Within r2SCAN+U, monoclinic KTl2Co2F7 [C2] is found to have a formation energy per atom of -2.36 eV atom⁻¹.
tetragonal Ca2MgZn3Ga4 [P-4m2] was studied in r2SCAN, where its average QTAIM charge of Ca equals 1.39 e, its average QTAIM charge of Mg equals 1.49 e, its average QTAIM charge of Zn equals -0.44 e and its average QTAIM charge of Ga equals -0.74 e.
triclinic C28H28Cu2I2N6S2 [P-1] was studied in r2SCAN+rVV10, where its electron effective mass in a direction tilted 16 degrees from the c axis equals 20 m₀.
tetragonal SrCu6Sb2 [P4/mmm] was studied in r2SCAN, where its EFG tensor eigenvalue V_zz for Sr equals 0.61 ×10²¹ V/m², its quadrupole asymmetry parameter for strontium equals 0.00, its magnitude of C_Q(Sr) equals 4.48 MHz, its highest zero-field quadrupole resonance frequency of the Sr nuclei equals 0.747 MHz, its EFG tensor eigenvalue V_zz for Sb equals 15.9 ×10²¹ V/m² and its quadrupole asymmetry parameter for antimony equals 0.00.
scheelite-type LiLuF4 was studied in HSE06, where its net magnetic moment μ equals 0.00 μB/atom.
Within r2SCAN, orthorhombic Sc3CoC4 [Immm] is found to have a stiffness coefficient c44 of 140 GPa, a stiffness coefficient c55 of 130 GPa and a stiffness coefficient c66 of 136 GPa.
a film of Al(111) on FeRh(111) was studied in r2SCAN+rVV10, where its work of separation (WoS) equals 4.38 J/m2, its minimum distance across the interface d_min equals 2.39 angstrom and its interfacial contact potential equals -0.589 eV.
Within r2SCAN with HSE06 band edges, N on O's site in BaSi4O9 [P321] (site 6g at 0.11 0.79 0.33, in the growth that favours it most) (remark: further charges may be stable) is found to have an E_form (E_F at midgap) of 1.70 eV.
Within r2SCAN+rVV10, the (010) surface of orthorhombic Sr5Sn2P6 [Pbam] (Sr termination above P, from the bulk band edges) is found to have a surface EA of 1.68 eV.
a film of Rh2P(110) on AlGaN2(100) [wurtzite (11-20)] was studied in r2SCAN+rVV10 (remark: this method failed a lab check: work of separation), where its work of separation (WoS) equals 2.03 J/m2.
Cl on O's site in Hf3ZrO8 [P1] (site 1a at 0.34 0.64 0.6) was studied in r2SCAN with HSE06 band edges, where its 0–0 transition energy for hole capture starting from charge state 0 equals 5.03 eV, its structural relaxation energy after a defect of charge 0 captures a hole equals 0.81 eV, its avg. phonon energy (h⁺ capture at q = 0) equals 64 meV, its lower-bound Huang-Rhys factor for capture of a hole by the defect with charge 0 equals 12.8, its classical hole capture barrier (q = 0) equals 5.45 eV and its PL band maximum ħω_max for radiative capture of a VBM hole in charge state 0 equals 4.21 eV.
Within r2SCAN with spin–orbit coupling, V4SiSb2 [I4/mcm] is found to have a V orbital moment for magnetization along the c axis of -0.012 μB and a m_orb(V) for M ∥ a of -0.010 μB.
Within r2SCAN+rVV10, the (0001) surface of trigonal Mo2Te3Se [P3m1] is found to have a surface χ (semilocal DFT) of 3.92 eV and an E_vac − E_VBM (semilocal DFT) of 4.40 eV.
Within PBEsol, the (010) surface of monoclinic Sc3Hf2ZrN6 [C2/m] (9.5 Å film) is found to have a surface energy σ of 3.21 J/m2.
Within HSE06, ZnSiAsP [I212121] is found to have a κ_L along the highest-κ_L direction (BTE, HSE06, 300 K) of 20.10 W m⁻¹ K⁻¹.
Within OFR2, tetragonal Hf2TiRh3 [P4/mmm] is found to have an average DOS within approximately ±0.2 eV of the Fermi level of 0.970 states/eV per atom.
Within r2SCAN, tetragonal Ni5Zn2GeB2 [P4/mbm] is found to have a spectral reflectance R(λ) at 450 nm of 44 %, a spectral reflectance R(λ) at 550 nm of 52 %, a spectral reflectance R(λ) at 633 nm of 55 % and a spectral reflectance R(λ) at 650 nm of 56 %.
orthorhombic PrOs2B2 [Fddd] was studied in r2SCAN, where its mean on-site force constant Φ_ii of Pr equals 112 N/m, its mean on-site force constant Φ_ii of Os equals 316 N/m and its mean on-site force constant Φ_ii of B equals 203 N/m.
Within r2SCAN+rVV10, orthorhombic Ca3TeSe2 [Immm] is found to have a mean atomic volume of 27.8 Å³ per atom.
a film of RuO2(101) on Li3NbO4(110) was studied in r2SCAN+rVV10 (remark: this method failed a lab check: work of separation), where its work of separation (WoS) equals 0.79 J/m2.
Within HSE06 with spin–orbit coupling, In0.25Ga0.75As0.3125Sb0.6875/In0.5Al0.125Ga0.375As0.125Sb0.875 on a (001) InAs substrate is found to have an E_c(In0.5Al0.125Ga0.375As0.125Sb0.875) - E_c(In0.25Ga0.75As0.3125Sb0.6875) of 0.258 eV, an E_v(In0.25Ga0.75As0.3125Sb0.6875) - E_v(In0.5Al0.125Ga0.375As0.125Sb0.875) of -0.135 eV, a calculated bandgap of In0.25Ga0.75As0.3125Sb0.6875 of 0.336 eV and a calculated bandgap of In0.5Al0.125Ga0.375As0.125Sb0.875 of 0.459 eV.
Within r2SCAN, Na8Li(CN2)3(N3)3 [R3m] is found to have a high-frequency dielectric constant of 2.50, a lowest optical phonon frequency of 63 cm^-1, a highest phonon frequency at Γ with the non-analytical term correction of 2144 cm^-1 and a reciprocal effective permittivity for polarons (1/ε∞ − 1/ε0) of 0.233.
Within r2SCAN, monoclinic Sn4CO [P2/m] is found to have a Debye temperature from elastic wave velocities of 144.3 K.
Within r2SCAN+U, monoclinic Ca2FeVO6 [P2_1/c] is found to have an E_hull of 55 meV atom⁻¹ and a calculated density of 4.32 g/cm³.
beta-TaON [P2_1/c] was studied in the Bethe-Salpeter equation for an X-ray absorption spectrum (on r2SCAN's bands), where its σ_abs at the first O K-edge XAS peak (BSE) equals 1.38 Mb.
AgRh(PO4)2 [P-1] was studied in r2SCAN, where its local magnetic moment on Ag equals 0.47 μB and its local magnetic moment on Rh equals 0.46 μB.
tetragonal Ca2Pt4CuAs3 [P-4m2] was studied in r2SCAN, where its CIE 1976 lightness equals 74, its a* equals 1, its b* coordinate in CIELAB colour space equals 1 and its C*_ab equals 2.
tetragonal BaCePb [P4/nmm] was studied in r2SCAN, where its formation energy per atom equals -0.65 eV atom⁻¹.
Within r2SCAN+rVV10, orthorhombic K2TeSe [Pnma] is found to have an E_hull of 0.0 meV atom⁻¹, a cohesive energy E_c of 2.84 eV atom⁻¹, a calculated density of 3.50 g/cm³ and an E_form (SOC) of -1.075 eV atom⁻¹.
monoclinic HgZn3SSe3 [Cm] was studied in r2SCAN, where its formation energy per atom equals -0.70 eV atom⁻¹.
Within r2SCAN+rVV10, melt-quenched amorphous Si–N–O (78 at.% Si, 17 at.% N and 5 at.% O, ρ = 2.291 g/cm³) (remark: a learned potential made the glass; this method failed its lab check; its conductivities tend to be low) is found to have a thermal conductivity at 300 K from Allen-Feldman theory of 0.736 W m⁻¹ K⁻¹ and a thermal diffusivity (300 K) of 0.437 mm²/s.
W2AlSi3 [P4mm] was studied in r2SCAN, where its mean atomic volume equals 13.8 Å³ per atom.